First-principles data

| formula | symmetry | system | functional | result | experiment |
|---|---|---|---|---|---|
| wurtzite CdSe | - | biaxial ε∥ = +0.8%, (11-20) plane | PBEsol | lowest optical phonon frequency at Γ (imaginary shown as negative) 31.76 cm⁻¹; Tr(κL)/3 at 300 K 7.963 W/m-K; κL perpendicular to c at 300 K 7.697 W/m-K; lattice thermal conductivity κL along c at 300 K 8.494 W/m-K; direction-averaged lattice contribution to the thermal conductivity at 300 K with every element isotopically pure 8.171 W/m-K | unstrained CdSe (P63mc): thermal conductivity = 9 W/(m K) (300 K, approximate); unstrained CdSe (hexagonal, P63mc): thermal conductivity = 6.9 W/(m K) (single crystal, along c); unstrained CdSe (hexagonal, point group 6mm, P63mc): thermal conductivity = 6.2 W/(m K) (single crystal, in the basal plane, 293 K) |
| MoSi2-type Au2Al | I4/mmm, tetragonal | biaxial ε∥ = +1%, (001) plane | HSE12 | lowest optical phonon frequency at Γ (imaginary shown as negative) 88.91 cm⁻¹ | - |
| SnGeO2 | P4/nmm | +2% uniaxial strain along [100], other dimensions held | rVV10 | lowest optical phonon frequency at Γ (imaginary shown as negative) -113.1 cm⁻¹ | - |
| YRuCu | Imma, orthorhombic | biaxial ε∥ = +1%, (001) plane | r2SCAN | lowest optical phonon frequency at Γ (imaginary shown as negative) 114.0 cm⁻¹ | - |